Calculated properties

Q: What does r²SCAN+U give for PbGa2UBr8 (space group #10)?
A: The energy above the hull (EAH) is 114 meV per atom and the mass per unit volume is 4.58 g/cm3.

Task: estimate the AM05 result for chalcopyrite AgGaS2 (uniaxial strain ∥ [110]: +2.4%).
Answer: E_strain 2.556 meV per atom and longitudinal stress in uniaxial tension (+) or compression (−) 1.640 GPa

Q: What does DFT-r2SCAN give for YSc2Ga2 (space group #127)?
A: The unscreened Drude plasma energy is 2.80 eV, the unscreened plasma energy (minimum over polarisation directions) is 1.94 eV, the lowest volume plasmon energy E_p is 13.73 eV, the Q_LSP (−ε′/ε″) at 633 nm is 0.26, the percentage of solar radiation absorbed by an opaque slab is 43 % and the VLT (10 nm film) is 33 %.

Task: estimate the MEAM (force field) result for the (010) surface of Pt2Cu (space group Cmcm) (11.5 Å film).
Answer: surface energy σ 2.02 J/m²